We ran HSE06 with spin–orbit coupling on Al0.9375Ga0.0625N/Al0.4375Ga0.5625N, pseudomorphic on GaN(0001) and found that its barrier height for electrons going from Al0.9375Ga0.0625N to Al0.4375Ga0.5625N is -0.732 eV, its calculated bandgap of Al0.9375Ga0.0625N is 4.93 eV and its calculated bandgap of Al0.4375Ga0.5625N is 4.00 eV.